DFT results

When Y₂NiZn [P2₁/m] (+1.6% uniaxial strain along [001], other dimensions held) is calculated with MACE-MPA-0 (machine-learned potential), the E(ε) − E(0) is 1.270 meV atom⁻¹ and the stress along the uniaxial loading direction (positive for tension) is 1.151 GPa.
When LiSrGaAl₂N₄ [P4₂/m] is calculated with HSE, the computed smallest direct band-gap energy Eg,dir is 4.27 eV and the computed E_gap with SO coupling is 4.08 eV.
We ran HSE on In₄AlSb₅ [R3m] and found that its formation energy is -0.22 eV per atom.
When Rb₂Hg(HF₂)F₄ [C2/m] is calculated with r2SCAN shifted to the HSE06 gap, the refractive index extrapolated to infinite wavelength is 1.60, the optical permittivity ε_opt is 2.56, the n at 589 nm is 1.66, the optical birefringence (λ → ∞) is 0.193, the optical birefringence at 589 nm is 0.264 and the direct absorption onset at α = 1 μm⁻¹ is 2.40 eV.
When Sr₄HgPb₂ [R3̄m] is calculated with GGA-PBEsol, the bulk elastic modulus is 28 GPa.
When Ca₈In₂Sn [C2/m] is calculated with r²SCAN, the electric field gradient Vzz at In is -7.30 ×10²¹ V/m², the magnitude of the In quadrupole coupling constant is 136 MHz and the highest-frequency In NQR line is 22.4 MHz.
We ran r²SCAN on Y₂C [P6₃/mmc] and found that its color coordinate L* is 67, its a* value is -1, its color parameter b* is -1 and its chroma C* is 1.
When Li2CeScSe4 [P2/m] is calculated with r²SCAN, the cerium site moment is 1.00 Bohr magnetons.